First-principles data

formula; symmetry; functional; result
TaCoGa2; P4/mmm; r2SCAN; net spin moment 0.00 μB/atom
Ba2ZnV2O8; P21/c; HSE06; "calculated direct band gap 5.16 eV; calculated energy gap including spin-orbit interaction 5.15 eV"